First-principles data

Calculations on monoclinic TiP4O12 (C2/c, no. 15) with r2SCAN with spin–orbit coupling yield a r2SCAN gap with the coupling of 2.93 eV.
Calculations on monoclinic PdN2F2 (C2/m, no. 12) with r2SCAN and r2SCAN+rVV10 yield an electronic permittivity of 2.66, an ionic permittivity of 0.65, a refractive index of 1.63, a birefringence of 0.251, a reflectance below the gap of 0.057 and an electronic polarisability of 6.72 Å³ per formula unit.
Calculations on a C dopant on a N site (site 2 of 7) in monoclinic YSc5AlN7 (Cm, no. 8) (1 out of 14) with DD-r2SCANH (remark: doubtful: the run may have ended in a false, metastable or unconverged electronic or spin state) yield a calculated widest gap near the Fermi level of 0.236 eV, a calculated gap between filled and empty levels of 0.000 eV, a net spin moment of the cell of 0.499 μB and a largest spin moment on one atom of 0.168 μB.
Calculations on monoclinic NiFeCrO4 (P21, no. 4) with r2SCAN+U yield an energy above hull of 96 meV/atom and a density of 5.20 g/cm³.